Simulation summary

tetragonal LaSnTa (P4/nmm)
functional: r²SCAN
R(450 nm): 47 %
R(550 nm): 50 %
R(633 nm): 51 %
R(650 nm): 51 %